{"formula": "Ti3TeS4", "sg": "R-3m", "xc": "r2SCAN", "calculated electronic band gap [eV]": 0.00}
{"formula": "LiMg2Ag2", "sg": "Cmcm", "case": "(001) surface", "xc": "r2SCAN", "WF [eV]": 3.83}